First-principles data

Calculations on a neutral Ir-site vacancy (VIr) (site 2 of 2) in Ir₂Ni (Pnma) (24-atom supercell, Ir-rich conditions) with r2SCAN yield a formation energy E_f of 1.5 eV.

Calculations on a neutral Ni-site vacancy (VNi) (13-fold site) in CIn₂Ni₆ (P4/mmm) (36-atom supercell, referenced to the pure elements) with MS1 (remark: doubtful: it includes the strain energy of another functional's geometry) yield a formation energy E_f of 1.0 eV.

With rVV10, we obtain for a neutral Zn-site vacancy (VZn) (site 4 of 5) in Cd₂HgS₈Zn₅ (P1) (32-atom supercell, referenced to the pure elements) (remark: doubtful: it includes the strain energy of another functional's geometry) a formation energy E_f of 3.8 eV.

Calculations on a neutral Ge-site vacancy (VGe) (site 3 of 5) in Ge₅Sn (P3̄m1) (36-atom supercell, Sn-rich conditions) with LDA (remark: doubtful: it includes the strain energy of another functional's geometry) yield a formation energy E_f of 2.6 eV.

Calculations on a neutral H interstitial in TaNbMoAl9 (Fmm2) (36-atom cell, from the pure elements) with HSE06 (remark: doubtful: it includes the strain energy of another functional's geometry) yield a formation energy E_f of 1.2 eV.

Calculations on a neutral O vacancy in Bi2PdO4 (P4/ncc) (O-rich) with r2SCAN yield a formation energy E_f of 2.8 eV.

With PET-OMat-S (machine-learned potential), we obtain for a neutral V-on-Mo antisite in V2MoCr (P4/mmm) (32-atom cell, from the pure elements) a formation energy E_f of 0.1 eV.

With r2SCAN, we obtain for a neutral N-site vacancy (VN) in AlInN₂ (Pna2₁) (4a position, fractional coordinates 0.06, 0.6, 0.35, nitrogen-rich environment) a formation energy E_f of 3.0 eV.

With SevenNet-l3i5 (machine-learned potential), we obtain for a neutral Zn-site vacancy (VZn) (site 1 of 3) in CdHgTe₅Zn₃ (P1) (30-atom supercell, referenced to the pure elements) a formation energy E_f of 1.4 eV.

With LDA, we obtain for a neutral Ni-on-Mg antisite (NiMg) in Mg₄NiRh (I422) (24-atom supercell, referenced to the pure elements) (remark: doubtful: it includes the strain energy of another functional's geometry) a formation energy E_f of 1.3 eV.

With r2SCAN, we obtain for a neutral Bi-site vacancy (VBi) in Ba₄BiInO₈ (Cmmm) (at the Bi-rich extreme) a formation energy E_f of 8.1 eV.

With r2SCAN+U, we obtain for a neutral La-site vacancy (VLa) in orthorhombic La₄Ni₃O₁₀ (Cmce) (Wyckoff position 8f (0, 0.2, 0.49), in the La-rich limit) a formation energy E_f of 9.8 eV.

With r2SCAN+D3(BJ), we obtain for a neutral N vacancy (site 1 of 3) in YWN3 (Pmc21) (30-atom cell, from the pure elements) (remark: doubtful: it includes the strain energy of another functional's geometry) a formation energy E_f of 3.0 eV.

With r2SCAN, we obtain for a neutral Sr-site vacancy (VSr) in CaPd₃Sb₄Sr₂ (P4̄m2) (30-atom supercell, referenced to the pure elements) a formation energy E_f of 3.5 eV.

Calculations on a neutral Pt-on-Cu antisite (PtCu) (site 1 of 3) in AsCu₅Pt₆ (Immm) (36-atom supercell, referenced to the pure elements) with r2SCAN+SOC (remark: doubtful: it includes the strain energy of another functional's geometry) yield a formation energy E_f of 0.3 eV.

Calculations on a neutral Si-site vacancy (VSi) in HP2-S₂Si (4e (0.37, 0.13, 0.0), Si-rich environment) with r2SCAN yield a formation energy E_f of 4.1 eV.